compound  space group  theory  remark  result  lab value
Li2S2 (lithium sulfide)  P42/mnm  DFT (r2SCAN)  -  energy above the convex hull 50 meV per atom; atomization energy per atom 3.35 eV/atom; ρ 1.67 g/cm3  -
BaPtCl6 (barium platinum chloride)  C2/c  r²SCAN+rVV10  -  energy above the convex hull 0.0 meV per atom; atomization energy per atom 3.63 eV/atom; ρ 4.22 g/cm3; SOC-corrected formation energy -1.609 eV/atom  BaPtCl6 (phase not stated): formation enthalpy -284.9 kcal/mol, or -1.544 eV/atom (298 K)
InSe3 (indium selenide)  P1  r²SCAN+rVV10  -  energy above the convex hull 118 meV per atom; atomization energy per atom 2.99 eV/atom; ρ 4.89 g/cm3  -
Ce3AgS6 (cerium silver sulfide)  Cmc21  DFT (r2SCAN)  -  energy above the convex hull 17 meV per atom; atomization energy per atom 5.11 eV/atom; ρ 4.98 g/cm3  -
MgGe(PO4)2  C2/m  DFT (r2SCAN)  -  energy above the convex hull 29 meV per atom; atomization energy per atom 5.30 eV/atom; ρ 3.79 g/cm3  -
Rb4EuBr6 (rubidium europium bromide)  R-3c  r²SCAN+rVV10  -  energy above the convex hull 9 meV per atom; atomization energy per atom 3.41 eV/atom; ρ 3.92 g/cm3  -
Fr5NaBr6 (francium sodium bromide)  C2/m  r²SCAN+rVV10  -  energy above the convex hull 84 meV per atom; ρ 4.96 g/cm3; SOC-corrected formation energy -1.877 eV/atom  -
VF4  Cmmm  r²SCAN+U+rVV10  -  energy above the convex hull 52 meV per atom; ρ 3.43 g/cm3  VF4 (P21/m): density 3.15 g/cm³
CsSnBrCl2  I4/mcm  r²SCAN+rVV10  -  energy above the convex hull 14 meV per atom; atomization energy per atom 3.26 eV/atom; ρ 3.87 g/cm3; SOC-corrected formation energy -1.581 eV/atom  -
K2SnTeSe2  P-1  r²SCAN+rVV10  -  energy above the convex hull 33 meV per atom; atomization energy per atom 3.15 eV/atom; ρ 3.88 g/cm3; SOC-corrected formation energy -0.946 eV/atom  -
wurtzite AlP  P63mc  DFT (r2SCAN)  -  energy above the convex hull 5 meV per atom; atomization energy per atom 4.23 eV/atom; ρ 2.34 g/cm3  AlP (F-43m): cohesive energy 4.26 eV per atom, density 2.42 g/cm³
Am(IO3)3  P21/c  DFT (r2SCAN)  One structure of this formula that might lie lower, AmI3O9 (a second form in space group P2_1/c, with 52 atoms in its primitive cell), went uncalculated, so the energy above the hull may be too low  energy above the convex hull 0.0 meV per atom  -
BaCeMoN4  P21/m  DFT (r2SCAN)  -  energy above the convex hull 39 meV per atom; atomization energy per atom 5.50 eV/atom; ρ 5.57 g/cm3  -
RbNaCu2F8 (rubidium sodium copper fluoride)  I-4  DFT (r2SCAN)  -  energy above the convex hull 79 meV per atom; atomization energy per atom 3.49 eV/atom; ρ 3.96 g/cm3  -
Tl2SbCl5  C2  r²SCAN+rVV10  -  energy above the convex hull 73 meV per atom; atomization energy per atom 2.87 eV/atom; ρ 4.26 g/cm3; SOC-corrected formation energy -1.057 eV/atom  -
Mg2ScCl6 (magnesium scandium chloride)  P-1  r²SCAN+rVV10  -  energy above the convex hull 25 meV per atom; atomization energy per atom 3.97 eV/atom; ρ 2.50 g/cm3  -